DFT results

TiNbRu₂ [#123]
functional: r²SCAN
states at the Fermi level: 0.71 per eV per atom

YAgIn₂ [#139]
functional: r²SCAN
states at the Fermi level: 0.31 per eV per atom

LaAg9Zn3 [C2/m]
functional: r²SCAN
states at the Fermi level: 0.38 per eV per atom

HfTiCSb [P-6m2]
functional: r²SCAN
states at the Fermi level: 0.55 per eV per atom